When p-type conduction in Al2 Ba1 Te4 (P4/nbm) is calculated with HSE06 + SOC, the peak relaxation-time-normalized power factor at room temperature with S at least 100 μV K⁻¹ in absolute value is 7.3 ×10¹⁰ W/(m K² s). We ran r²SCAN+rVV10 on C7H4N2O2S2 (P2_1/c) and found that its E_hull is 376 meV atom⁻¹, its E_coh per atom is 5.02 eV/atom and its crystallographic density Dx is 1.79 g/cc. When Ta5Sb (Cmmm) is calculated with SCAN (remark: doubtful: it includes the strain energy of another functional's geometry), the ΔE relative to P2/m is 1.45 meV atom⁻¹. When C20H18O2 (P-1) is calculated with HSE06, the calculated Eg is 4.70 eV. We ran r²SCAN+D3(BJ) on ZrPt3S8 (P-3m1) (on the lattice of TiPt3S8) and found that its calculated Eg is 0.30 eV. When La2 S6 Sc1 Y1 (P2_1/c) (T = 600 K) is calculated with r2SCAN, the a-axis lattice thermal conductivity of a single 100 nm grain is 0.77 W m-1 K-1, the intragranular κ_lat along the b axis (grain size 100 nm) is 0.91 W m-1 K-1 and the intragranular κ_lat along the c axis (grain size 100 nm) is 0.82 W m-1 K-1. We ran r²SCAN with HSE06's shift on non-crystalline germanium-antimony-tellurium-selenium (11 at.% Ge, 11 at.% Sb, 12 at.% Te and 66 at.% Se) (remark: a learned potential made the glass) and found that its refractive index (1550 nm) is 3.045. We ran PBEsol on Hf1 N4 Nb2 W1 (Pmm2) and found that its lowest optical phonon frequency at Γ (imaginary shown as negative) is 130.0 1/cm, its λep is 0.188 and its electron mean free path (EMFP) at room temperature is 11.15 nm. We ran r²SCAN+U on Co1 Cr1 La2 O6 (P2_1/c) and found that its calculated direct-gap volume deformation potential aV is 0.49 eV, its logarithmic derivative of the magnetic moment with respect to volume is 1.03 and its inverse volume compressibility is 179 GPa. We ran r²SCAN+rVV10 and r²SCAN on Cd3ZnTe4 (P-43m) and found that its largest squared electromechanical coupling factor for thickness-shear vibration is 0.2 %, its max. e31,f (clamped film) is 0.07 C/m² and its largest piezoelectric energy harvesting (PEH) figure of merit is 0 GPa. When Ag1 Co4 Pd1 (P4/mmm) is calculated with EAM (force field), the second-order elastic constant C44 is 84.38 GPa, the VRH Poisson's ratio is 0.350, the polycrystalline longitudinal sound velocity is 4.964 km/s, the vt (polycrystal) is 2.384 km/s and the Debye temperature derived from elastic moduli is 339.9 K. When Au3 Ga4 Mg2 Sr2 Zn1 (Cm) is calculated with r²SCAN+rVV10 (remark: doubtful: it includes the strain energy of another functional's geometry), the E_form is -0.57 eV/atom. We ran r2SCAN on low-barium disilicate (T = 300 K) and found that its median speed of the phonons responsible for heat conduction along the easiest heat-flow direction is 2.1 km/s and its median τph (heat carriers, highest-κ direction) is 1.7 ps. When Ni1 O4 Sr1 Y1 (I4mm) is calculated with r²SCAN+U, the EFG Vzz (Ni) is 1.01 ×10²¹ V/m², the EFG asymmetry parameter η at the Ni site is 0.00, the abs(CQ) for Ni is 3.97 MHz and the highest Ni NQR frequency is 1.98 MHz. When Yb1 Zn13 (Fm-3c) is calculated with r2SCAN, the volume-normalized absorption cross section of a small nanosphere in water (400–700 nm) is 7.3 μm²/μm³ and the volume-normalized absorption cross section of a small nanosphere in water (700–1350 nm) is 2.5 μm²/μm³. We ran vdW-DF2 on Co1 Ge1 Zr1 (P4/nmm) and found that its E_form is -0.49 eV/atom. When lanthanum yttrium sulfide (LaYS3) (P2_1/m) (T = 300 K) is calculated with r2SCAN, the median phonon group velocity (heat-carrying modes, minimum-κ direction) is 1.5 km/s and the median τph (heat carriers, lowest-κ direction) is 9.0 ps. We ran r2SCAN on chromium gallium carbide (Cr2GaC) (R3m) and found that its Cr 3d PDOS per atom integrated over occupied states is 5.1, its occupied Cr 3d band center relative to the Fermi level is -2.66 eV, its Ga 4s PDOS per atom integrated over occupied states is 1.1, its occupied Ga 4s band center relative to the Fermi level is -6.85 eV, its Ga 4p PDOS per atom integrated over occupied states is 2.2 and its occupied Ga 4p band center relative to the Fermi level is -3.99 eV. When SnSiO4 (Cmmm) (+2% uniaxial strain along [001]) is calculated with rigid-ion Morse (force field), the volume per atom is 10.2 Å^3/atom. We ran LDA (VWN) on Mo2 Pt1 Te8 V1 (P2/m) and found that its average DOS within approximately ±0.4 eV of the Fermi level is 0.678 states/eV per atom, its spin polarization P close to the Fermi level is 17.55 % and its largest single-site spin moment (m_max) is 1.419 μ_B. We ran PBEsol on Mg3CdTi4N8 (P1) and found that its E_form is -1.23 eV/atom. When B2 Nb1 Ni2 (Cmc2_1) is calculated with r2SCAN, the E_form is -0.54 eV/atom. When K1 O3 Rb1 Si1 (C2/m) is calculated with r2SCAN, the volume per atom is 17.1 Å^3/atom. We ran r2SCAN on Ag6Mo10O33 (P-1) and found that its bulk modulus B0 is 63 GPa.